Simulation summary

| formula | symmetry | method | result |
|---|---|---|---|
| GaSiCN | #160 | r2SCAN meta-GGA | unit cell volume (hexagonal axes, Z = 3) 129.1 Å³ |
| Na26ScNb7O32 | P1 | r2SCAN meta-GGA | conventional cell volume 802.6 Å³; number of atoms in the cell 66 |
| KNa2Bi | #225 | r2SCAN meta-GGA | unit-cell volume 486.4 Å³; number of atoms in the cell 16 |
| SrB2O4 | #66 | B3LYP | volume of the conventional unit cell 309.3 Å³; number of formula units Z 4 |
| Cr2Hf2C3 | #12 | r2SCAN meta-GGA | volume of the unit cell (14 atoms) 161.9 Å³ |
| Tl2CO3·H2O | #5 | r2SCAN meta-GGA | volume of the unit cell 257.0 Å³; number of atoms in the cell 18 |
| SiC | #156 | DFT (PBEsol) | unit cell volume 85.88 Å³; number of formula units Z 4; volume per atom 10.74 Å³ |
| cubic SnTiO3 | Pm-3m | r2SCAN meta-GGA | cell volume V (5 atoms) 60.01 Å³; volume per atom 12.00 Å³ |
| Sc6Cu2O | #14 | r2SCAN+rVV10 | cell volume V (Z = 2) 324.4 Å³; volume per atom 18.02 Å³ |
| In2CrPuO8 | Cmmm | r2SCAN meta-GGA | volume of the conventional unit cell 295.4 Å³; number of atoms in the cell 24 |
| alpha-Bi2O3 | P21/c | optB88-vdW | unit cell volume 335.2 Å³; number of atoms in the cell 20; volume per atom 16.76 Å³ |
| Ag2CuSn | P21/m | r2SCAN meta-GGA | cell volume 138.6 Å³; number of formula units Z 2 |
| Cs4Ag2AsBi | #38 | MACE-MPA-0+D3(BJ) (machine-learned potential) | unit cell volume (Z = 2) 625.4 Å³ |
| CuNbAl2 | P4/mmm | r2SCAN+rVV10 | unit cell volume (4 atoms) 58.68 Å³; volume per atom 14.67 Å³ |
| InGa4Sn2 | #15 | r2SCAN meta-GGA | unit cell volume 663.9 Å³; number of atoms in the cell 28 |
| Na2MnGe2Se6 | #140 | RPBE | unit cell volume 1324 Å³; number of formula units Z 4 |
| Sr12PbBi5PtSc5O36 | #1 | r2SCANh | unit cell volume (Z = 1) 819.6 Å³ |
| CrAl5 | #182 | SCAN+rVV10 | volume of the conventional unit cell 171.4 Å³; number of formula units Z 2 |
| wurtzite ZnO | P63mc | DFT (PBEsol) | unit cell volume 47.16 Å³; number of formula units Z 2; volume per atom 11.79 Å³ |
| RbLi2Bi | #59 | SCAN | unit-cell volume (8 atoms) 249.4 Å³ |
| GeSi2N4 | #6 | DFT (PBE) | volume of the unit cell 157.8 Å³; number of formula units Z 2 |
| CaRu2GeSi | #129 | r2SCAN meta-GGA | unit cell volume (10 atoms) 174.1 Å³; volume per atom 17.41 Å³ |
| BAs | #187 | rev-vdW-DF2 | unit cell volume 73.24 Å³; number of formula units Z 2 |
| LaFeO3 | #74 | CHGNet 0.3.0 (machine-learned potential) | unit cell volume 250.6 Å³; number of atoms in the cell 20 |
| 15R-ZnS | - | PET-OMAD-S (machine-learned potential) | unit cell volume (hexagonal axes, Z = 15) 576.7 Å³ |
| Zr5TiGa3 | P63/mcm | r2SCAN meta-GGA | unit cell volume 351.0 Å³; number of atoms in the cell 18 |
| Rh2CuAl | #225 | PET-OMat-S (machine-learned potential) | unit-cell volume (16 atoms) 212.6 Å³; volume per atom 13.28 Å³ |
| V3RhB4 | #47 | DFT (PBE) | conventional cell volume (8 atoms) 74.40 Å³ |
| ZnNa2SiSe4 | Fmm2 | SevenNet-l3i5+D3(BJ) (machine-learned potential) | unit cell volume 825.6 Å³; number of formula units Z 4; volume per atom 25.80 Å³ |
| Ta2NbV2N5 | #156 | TM | conventional cell volume (Z = 1) 99.72 Å³; volume per atom 9.972 Å³ |
| La3B2N4 | #71 | r2SCAN+rVV10 | cell volume 254.3 Å³; number of atoms in the cell 18 |
| SnGe4Si11 | #216 | r2SCAN+rVV10 | cell volume 1368 Å³; number of formula units Z 4 |